Simulation summary

formula & space group & functional & result & lab value \\
\hline
rhombohedral Y8CAs3Se3 & R-3m & r2SCAN+rVV10 & imaginary dielectric function ε_2 (interband only) at 0.5 eV 29; imaginary dielectric function ε_2 (interband only) at 0.75 eV 11; imaginary dielectric function ε_2 (interband only) at 1 eV 4.3; imaginary dielectric function ε_2 (interband only) at 1.25 eV 5.7; imaginary dielectric function ε_2 (interband only) at 1.5 eV 5.0; imaginary dielectric function ε_2 (interband only) at 2 eV 3.2 & - \\
ReFeP & Pnma & r2SCAN meta-GGA & C11 496 GPa; C12 191 GPa; C13 250 GPa; C22 520 GPa; C23 165 GPa; C33 597 GPa & - \\
orthorhombic CsHgF5 & Imma & r2SCAN meta-GGA & magnetization M 0.03 μB per atom & - \\
Na3AgPu2S6 & C2/m & HSE06 hybrid DFT & computed E_gap 1.13 eV & - \\
Fe2O3 & Ia-3 & r2SCAN+U & average linear thermal expansion coefficient at 300 K 7.4 ×10⁻⁶ K⁻¹; linear thermal expansivity α averaged over the range 300–1000 K 8.9 ×10⁻⁶ K⁻¹; mean linear CTE at 300 K (full QHA) 7.6 ×10⁻⁶ K⁻¹; Grüneisen parameter γ at 300 K 1.42; isochoric temperature derivative of pressure at 300 K 4.3 MPa/K; ZPE-induced relative change in equilibrium volume 0.76 % of volume & Fe2O3 (R-3c): linear thermal expansion coefficient = 12.5 10⁻⁶/K; Fe2O3 (α, R-3c): Grüneisen parameter = 1.99 \\
hexagonal Hf6MnAs2 & P-62m & r2SCAN meta-GGA & computed E_gap 0.00 eV & - \\
orthorhombic Ca7Cu8NiO16 & Fmm2 & HSE06 hybrid DFT & largest local moment 1.72 μB; saturation magnetic polarisation J_s 0.00 T & - \\
LuCu6O8 & Fm-3m & HSE06 hybrid DFT & computed E_g (one spin channel) 2.55 eV & - \\